Calculated properties

With r²SCAN with spin–orbit coupling, we obtain for CrTeSe in P21/m a magnetic anisotropy constant K of 1.39 MJ/m³, a magnetocrystalline anisotropy energy of 0.60 meV per magnetic atom, an anisotropy field Ba of 8.3 T, a κ (magnetic hardness) of 3.14, a theoretical (BH)_max of 35 kJ/m³ and a spin magnetization of 0.42 T.
With r2SCAN, we obtain for a Pd2Ga contact to α-Ga2O3(0001) an interface energy E_int of 1.64 J/m2.
Calculations on Eu3PbN in Pm-3m with r²SCAN+rVV10 yield a magnetic polarization J of 1.86 T and a spin polarisation at the Fermi level of 95 %.
Calculations on ordered Ba0.5Sr0.25Ca0.25 in F-43m with PBEsol (remark: without LO-TO splitting) yield a highest-frequency Γ mode without LO–TO splitting of 113 1/cm.
Calculations on Y6IrRhO14 in C2 with PBEsol yield a density of 6.278 g cm⁻³, a ⟨dNN⟩ of 2.075 Å, an a-axis lattice constant of 10.37 Å, a unit cell dimension b of 7.345 Å, a c-axis lattice parameter of 7.314 Å and a lattice parameter β (conventional cell) of 90.27 degrees.
With r²SCAN shifted to the HSE06 gap, we obtain for Ra2MgUO6 in Fm-3m a n(0) of 2.01, an electronic dielectric constant of 4.02, a refractive index at 589 nm of 2.05, a constringence of 33, a photon energy hν at the 1 per micron onset of direct absorption of 3.94 eV and a calculated blueshift of the absorption onset from the bandgap of 0.11 eV.
With r²SCAN with HSE06 band edges, we obtain for a Sr-site vacancy in Sr3P6O6N8 in P-3 (site 2d at 1/3 2/3 0.12) an E(2−/1−) - E_VBM of 1.01 eV and an E_CBM - E(2−/1−) of 5.00 eV.
With r²SCAN+U, we obtain for Ba10MnRu4O20 in I4/mmm a Mn atomic magnetic moment μ(Mn) of 3.12 Bohr magnetons.
With revPBE+D3, we obtain for Ni2TiAl in Fm-3m a magnetic moment of 0.00 μB per atom.
With r²SCAN+U+rVV10, we obtain for the (001) surface of cesium ditungstate (Cs2W2O7) in Cmce (remark: may be polar) a surface energy γ of 0.92 J/m2.
With r2SCAN, we obtain for Y2AgGe2 in P4/mbm a DOS at the Fermi level of 0.48 per eV per atom.
With LDA, we obtain for InGaAl2P4 in Cm (remark: doubtful: it includes the strain energy of another functional's geometry) a heat of formation of -0.44 eV atom⁻¹.
Calculations on La2GeTaN5 in Cmc21 with r2SCAN yield an unsigned quadrupole coupling constant (QCC) of Ta of 894 MHz and a highest Ta NQR frequency of 180 MHz.
With r²SCAN with spin–orbit coupling, we obtain for Li3At2Cl in Imm2 a spin-orbit-induced spin splitting in the valence band of 0.00 meV, an α (VB spin splitting) of 0.08 eV Å, a spin-splitting energy ΔE (CB) of 0.00 meV and a spin-splitting coefficient αCB of 0.06 eV Å.
With r2SCAN, we obtain for Pd5ZnIn2 in Pbam a heat of formation of -0.58 eV atom⁻¹.
With r²SCAN with hybrid band edges, we obtain for an a-Sr0.8Hf0.2O1.2/4H-SiC gate stack (remark: a learned potential made the glass) a valence-band offset ΔEv (barrier for holes) of 1.96 eV.
Calculations on BaCaMnTe3 in Pnma with r²SCAN+rVV10 yield an RMS atomic displacement (Mn, a axis, 298 K) of 0.118 Å, a root-mean-square displacement of manganese atoms along b at 298 K of 0.119 Å, a Mn c-axis RMS displacement at 298 K of 0.122 Å, an RMS atomic displacement (Te, a axis, 298 K) of 0.115 Å, a root-mean-square displacement of tellurium atoms along b at 298 K of 0.129 Å and a Te c-axis RMS displacement at 298 K of 0.120 Å.
With r2SCAN, we obtain for SrPtGe in P-6m2 a plasma frequency of 5.39 eV, an rms Fermi velocity ⟨v_F²⟩^(1/2) of 5.99 ×10⁵ m/s, a ρ0λ product of 11.7 ×10⁻¹⁶ Ω m², a minimum plasma energy ħω_p of 2.95 eV, a maximum Drude plasma frequency of 6.26 eV and a resistivity scaling figure of merit ρλ for the best axis of 9.43 ×10⁻¹⁶ Ω m².
With r2SCAN, we obtain for In5GaSn in Pbcm a heat of formation of 0.04 eV atom⁻¹.
Calculations on Rb2MgGeCl6 in Fm-3m with r²SCAN+rVV10 yield an E_hull of 41 meV/atom, an energy of cohesion of 3.44 eV atom⁻¹ and a density of 3.01 g cm⁻³.
With r2SCAN, we obtain for Ba4Mn2Ti2O11 in P42/mmc a maximum altermagnetic splitting ΔE_max of 0.88 eV, an average altermagnetic spin splitting of 0.336 eV and an altermagnetic (AM) stabilisation energy ΔE = min(E_non-AM) − min(EAM) of 0.0 meV per magnetic atom.
With r2SCAN, we obtain for Li2EuSiS4 in I-42m a heat of formation of -1.56 eV atom⁻¹.
With r2SCAN, we obtain for LaAg3Ga2 in C2/m an optical dielectric constant (real part, 633 nm) of -6.7 and an imaginary dielectric function ε2(633 nm) of 14.
Calculations on SrCd2UO6 in R3 with r2SCAN yield an E_hull of 87 meV/atom, an energy of cohesion of 5.13 eV atom⁻¹, a density of 7.11 g cm⁻³ and a DFT+SOC formation energy of -2.511 eV atom⁻¹.